According to RPA+ on HSE06's orbitals, interstitial F (F(i)) diffusion in polar orthorhombic HfO2 (singly negative) (remark: this method missed its lab check) has a migration barrier (along [1 0 0]) of 0.84 eV.